DFT results

When Ga<sub>5</sub>Ni<sub>6</sub> (C2/m) is calculated with r²SCAN, the cell volume V is 537.7 Å³, the number of formula units Z is 4 and the volume per atom is 12.22 Å³. When Ca<sub>3</sub>BaO<sub>4</sub> (Pm-3m) is calculated with r2SCAN+D3(BJ)-ATM, the volume of the conventional unit cell is 127.4 Å³, the number of atoms in the cell is 8 and the volume per atom is 15.92 Å³. We ran PBE on PdCr<sub>2</sub>B (I-4) and found that its unit cell volume (32 atoms) is 353.6 Å³ and its volume per atom is 11.05 Å³. When HfC (P6<sub>3</sub>mc) is calculated with PBE, the unit-cell volume (8 atoms) is 125.8 Å³.